Formula & Symmetry & Case & Method & Remark & Result \\
\hline
CaBiO$_3$ & P2$_1$/c, #14 & electrons as charge carriers & HSE06 with spin–orbit coupling & - & Seebeck coefficient (1e+18 cm⁻³ doping, 900 K) -630 μV/K; Seebeck coefficient (1e+19 cm⁻³ doping, 900 K) -434 μV/K; Seebeck coefficient (1e+20 cm⁻³ doping, 900 K) -252 μV/K; Seebeck coefficient (1e+21 cm⁻³ doping, 900 K) -116 μV/K \\
SrCaMgSbP & Cmc21 & electrons & r2SCAN with spin–orbit coupling & - & Seebeck coefficient (1e+18 cm⁻³ doping, 900 K) -562 μV/K; Seebeck coefficient (1e+19 cm⁻³ doping, 900 K) -369 μV/K; Seebeck coefficient (1e+20 cm⁻³ doping, 900 K) -190 μV/K; Seebeck coefficient (1e+21 cm⁻³ doping, 900 K) -84 μV/K \\
scheelite-type PbMoO$_4$ & - & electrons as charge carriers & r2SCAN with spin–orbit coupling & - & Seebeck coefficient (1e+18 cm⁻³ doping, 900 K) -752 μV/K; Seebeck coefficient (1e+19 cm⁻³ doping, 900 K) -553 μV/K; Seebeck coefficient (1e+20 cm⁻³ doping, 900 K) -355 μV/K; Seebeck coefficient (1e+21 cm⁻³ doping, 900 K) -156 μV/K \\
cubic perovskite CsCdCl$_3$ & - & valence-band holes & HSE06 with spin–orbit coupling & - & Seebeck coefficient (1e+18 cm⁻³ doping, 900 K) 748 μV/K; Seebeck coefficient (1e+19 cm⁻³ doping, 900 K) 550 μV/K; Seebeck coefficient (1e+20 cm⁻³ doping, 900 K) 351 μV/K; Seebeck coefficient (1e+21 cm⁻³ doping, 900 K) 158 μV/K \\
wurtzite ZnS & - & electrons as charge carriers & HSE06 with spin–orbit coupling & - & Seebeck coefficient (1e+20 cm⁻³ doping, 900 K) -89 μV/K \\
HfS2 & P21/m & holes & r2SCAN with spin–orbit coupling & - & Seebeck coefficient (1e+18 cm⁻³ doping, 900 K) 732 μV/K; Seebeck coefficient (1e+19 cm⁻³ doping, 900 K) 535 μV/K; Seebeck coefficient (1e+20 cm⁻³ doping, 900 K) 341 μV/K; Seebeck coefficient (1e+21 cm⁻³ doping, 900 K) 170 μV/K \\
CdAl4O7 & C2/c & holes & r2SCAN with spin–orbit coupling & - & Seebeck coefficient (1e+18 cm⁻³ doping, 900 K) 737 μV/K; Seebeck coefficient (1e+19 cm⁻³ doping, 900 K) 538 μV/K; Seebeck coefficient (1e+20 cm⁻³ doping, 900 K) 339 μV/K; Seebeck coefficient (1e+21 cm⁻³ doping, 900 K) 130 μV/K \\
Y$_3$AlO$_6$ & Cmc2$_1$, #36 & valence-band holes & r2SCAN with spin–orbit coupling & - & Seebeck coefficient (1e+18 cm⁻³ doping, 900 K) 758 μV/K; Seebeck coefficient (1e+19 cm⁻³ doping, 900 K) 560 μV/K; Seebeck coefficient (1e+20 cm⁻³ doping, 900 K) 362 μV/K; Seebeck coefficient (1e+21 cm⁻³ doping, 900 K) 167 μV/K \\
Y$_3$Si$_6$N$_{11}$ & P4bm, #100 & valence-band holes & HSE06 with spin–orbit coupling & - & Seebeck coefficient (1e+18 cm⁻³ doping, 900 K) 694 μV/K; Seebeck coefficient (1e+19 cm⁻³ doping, 900 K) 496 μV/K; Seebeck coefficient (1e+20 cm⁻³ doping, 900 K) 299 μV/K; Seebeck coefficient (1e+21 cm⁻³ doping, 900 K) 107 μV/K \\
rock-salt TmP & - & valence-band holes & hybrid DFT (HSE06) & - & Seebeck coefficient (1e+18 cm⁻³ doping, 900 K) -15 μV/K; Seebeck coefficient (1e+19 cm⁻³ doping, 900 K) -14 μV/K; Seebeck coefficient (1e+20 cm⁻³ doping, 900 K) -9 μV/K; Seebeck coefficient (1e+21 cm⁻³ doping, 900 K) 37 μV/K \\
MgZnO$_2$ & P3m1, #156 & electrons as charge carriers & HSE06 with spin–orbit coupling & - & Seebeck coefficient (1e+18 cm⁻³ doping, 900 K) -482 μV/K; Seebeck coefficient (1e+19 cm⁻³ doping, 900 K) -288 μV/K; Seebeck coefficient (1e+20 cm⁻³ doping, 900 K) -118 μV/K \\
Sc2TiO5 & Cmc21 & holes & HSE06 with spin–orbit coupling & - & Seebeck coefficient (1e+18 cm⁻³ doping, 900 K) 797 μV/K; Seebeck coefficient (1e+19 cm⁻³ doping, 900 K) 599 μV/K; Seebeck coefficient (1e+20 cm⁻³ doping, 900 K) 402 μV/K; Seebeck coefficient (1e+21 cm⁻³ doping, 900 K) 216 μV/K \\
BaTi2O5 & Pnma & electrons & HSE06 with spin–orbit coupling & - & Seebeck coefficient (1e+18 cm⁻³ doping, 900 K) -739 μV/K; Seebeck coefficient (1e+19 cm⁻³ doping, 900 K) -540 μV/K; Seebeck coefficient (1e+20 cm⁻³ doping, 900 K) -343 μV/K; Seebeck coefficient (1e+21 cm⁻³ doping, 900 K) -156 μV/K \\
ZrSnTe & P4/nmm, #129 & valence-band holes & r2SCAN with spin–orbit coupling & The undoped crystal's own electrons and holes change the coefficient by 10 μV/K or more up to 10²⁰ per cm³ at 300 K, up to 10²¹ at 600 K and up to 10²¹ at 900 K, and the second set's often at heavier doping and lower temperature too. Those values hang on the overlap, and on giving electrons and holes the same relaxation time. r2SCAN can close a real gap. HSE06 gives these bands no gap & Seebeck coefficient (1e+18 cm⁻³ doping, 900 K) 24 μV/K; Seebeck coefficient (1e+19 cm⁻³ doping, 900 K) 25 μV/K; Seebeck coefficient (1e+20 cm⁻³ doping, 900 K) 29 μV/K; Seebeck coefficient (1e+21 cm⁻³ doping, 900 K) 47 μV/K \\
Li$_4$(OH)$_3$Br & P2$_1$/m, #11 & electrons as charge carriers & r2SCAN with spin–orbit coupling & - & Seebeck coefficient (1e+18 cm⁻³ doping, 900 K) -561 μV/K; Seebeck coefficient (1e+19 cm⁻³ doping, 900 K) -364 μV/K; Seebeck coefficient (1e+20 cm⁻³ doping, 900 K) -178 μV/K \\
rock-salt YBi & Fm-3m & holes & HSE06 with spin–orbit coupling & - & Seebeck coefficient (1e+18 cm⁻³ doping, 900 K) -19 μV/K; Seebeck coefficient (1e+19 cm⁻³ doping, 900 K) -19 μV/K; Seebeck coefficient (1e+20 cm⁻³ doping, 900 K) -18 μV/K; Seebeck coefficient (1e+21 cm⁻³ doping, 900 K) -1 μV/K \\
Ba2CuO2Br & R-3m & holes & HSE06 with spin–orbit coupling & The holes are so heavy that they may hop rather than move in bands, which the calculation assumes & Seebeck coefficient (1e+18 cm⁻³ doping, 900 K) 875 μV/K; Seebeck coefficient (1e+19 cm⁻³ doping, 900 K) 677 μV/K; Seebeck coefficient (1e+20 cm⁻³ doping, 900 K) 478 μV/K; Seebeck coefficient (1e+21 cm⁻³ doping, 900 K) 278 μV/K \\
BaYAgTe$_3$ & Cmcm, #63 & electrons as charge carriers & r2SCAN with spin–orbit coupling & The undoped crystal's own electrons and holes change the coefficient by 10 μV/K or more up to 10¹⁸ per cm³ at 900 K, and the second set's often at heavier doping and lower temperature too. Those values hang on the gap, and on giving electrons and holes the same relaxation time. r2SCAN usually makes a gap too narrow. HSE06 gives these bands a gap of 1.09 eV & Seebeck coefficient (1e+18 cm⁻³ doping, 900 K) -463 μV/K; Seebeck coefficient (1e+19 cm⁻³ doping, 900 K) -392 μV/K; Seebeck coefficient (1e+20 cm⁻³ doping, 900 K) -206 μV/K; Seebeck coefficient (1e+21 cm⁻³ doping, 900 K) -67 μV/K \\
RbSc3F10 & Pmma & holes & HSE06 with spin–orbit coupling & - & Seebeck coefficient (1e+18 cm⁻³ doping, 900 K) 803 μV/K; Seebeck coefficient (1e+19 cm⁻³ doping, 900 K) 605 μV/K; Seebeck coefficient (1e+20 cm⁻³ doping, 900 K) 406 μV/K; Seebeck coefficient (1e+21 cm⁻³ doping, 900 K) 201 μV/K \\
Na$_2$Si$_2$O$_5$ & P2$_1$/c, #14 & electrons as charge carriers & HSE06 with spin–orbit coupling & - & Seebeck coefficient (1e+18 cm⁻³ doping, 900 K) -547 μV/K; Seebeck coefficient (1e+19 cm⁻³ doping, 900 K) -350 μV/K; Seebeck coefficient (1e+20 cm⁻³ doping, 900 K) -165 μV/K \\
Al$_5$P$_3$Se$_3$ & Pmm2, #25 & electrons as charge carriers & r2SCAN with spin–orbit coupling & - & Seebeck coefficient (1e+18 cm⁻³ doping, 900 K) -593 μV/K; Seebeck coefficient (1e+19 cm⁻³ doping, 900 K) -398 μV/K; Seebeck coefficient (1e+20 cm⁻³ doping, 900 K) -217 μV/K; Seebeck coefficient (1e+21 cm⁻³ doping, 900 K) -81 μV/K \\
La2O2(O2) & C2/m & electrons & HSE06 with spin–orbit coupling & - & Seebeck coefficient (1e+18 cm⁻³ doping, 900 K) -723 μV/K; Seebeck coefficient (1e+19 cm⁻³ doping, 900 K) -525 μV/K; Seebeck coefficient (1e+20 cm⁻³ doping, 900 K) -331 μV/K; Seebeck coefficient (1e+21 cm⁻³ doping, 900 K) -161 μV/K \\
SrAl$_2$S$_4$ & Fddd, #70 & valence-band holes & r2SCAN with spin–orbit coupling & - & Seebeck coefficient (1e+18 cm⁻³ doping, 900 K) 733 μV/K; Seebeck coefficient (1e+19 cm⁻³ doping, 900 K) 534 μV/K; Seebeck coefficient (1e+20 cm⁻³ doping, 900 K) 336 μV/K; Seebeck coefficient (1e+21 cm⁻³ doping, 900 K) 141 μV/K \\
RbAlSiO$_4$ & Pna2$_1$, #33 & valence-band holes & r2SCAN with spin–orbit coupling & - & Seebeck coefficient (1e+18 cm⁻³ doping, 900 K) 812 μV/K; Seebeck coefficient (1e+19 cm⁻³ doping, 900 K) 614 μV/K; Seebeck coefficient (1e+20 cm⁻³ doping, 900 K) 416 μV/K; Seebeck coefficient (1e+21 cm⁻³ doping, 900 K) 218 μV/K \\